formula & symmetry & system & functional & result \\
\hline
AlVO4 & P63mc & electrons & HSE06 with spin–orbit coupling & peak τ-scaled power factor σS²/τ at 300 K 14 ×10¹⁰ W/(m K² s); peak τ-scaled power factor σS²/τ at 600 K 20 ×10¹⁰ W/(m K² s); peak τ-scaled power factor σS²/τ at 900 K 21 ×10¹⁰ W/(m K² s) \\
HgCd3Se4 & Pmn21 & - & r2SCAN+rVV10 & m*$_h$,a 0.92 mₑ; hole effective mass along [010] 0.94 mₑ; m$_h$* along c 1.3 mₑ \\